First-principles data

## Y$_{2}$CF$_{2}$ (P-3m1, No. 164), for T = 600 K
r2SCAN results
frequency below which heat is carried (50%): 91 cm-1
frequency below which heat is carried (90%): 249 cm-1

## LaYRu (P2$_{1}$/c, No. 14)
r2SCAN results
interband ε2 (0.5 eV): 55
interband ε2 (0.75 eV): 42
interband ε2 (1 eV): 34
interband ε2 (1.25 eV): 25
interband ε2 (1.5 eV): 21
interband ε2 (2 eV): 19